{"formula": "InZnAuTi", "sg": "F-43m", "xc": "PET-OMAD-S (machine-learned potential)", "lowest optical phonon at the zone centre (negative if imaginary) [cm⁻¹]": 101.8}
{"formula": "amorphous zirconium hafnium oxynitride (Zr0.58Hf0.42O1.455N0.364)", "xc": "r2SCAN+rVV10", "remark": "a learned potential made the glass; this method failed its lab check; its conductivities tend to be low", "Allen-Feldman thermal conductivity at 300 K [W/(m K)]": 0.903, "thermal diffusivity at 300 K [mm²/s]": 0.364}
{"formula": "Cs4AgIBr2", "sg": "P2/m", "xc": "r2SCAN+rVV10 shifted to the HSE06 gap", "refractive index at long wavelengths": 1.82, "electronic permittivity": 3.30, "refractive index at 589 nm": 1.98, "birefringence at long wavelengths": 0.018, "birefringence at 589 nm": 0.087, "onset of direct absorption at 1 per μm [eV]": 2.66}
{"formula": "Mg4Ag2Zn", "sg": "R-3m", "xc": "r²SCAN", "permittivity at 633 nm (ε1)": -19, "permittivity at 633 nm (ε2)": 28}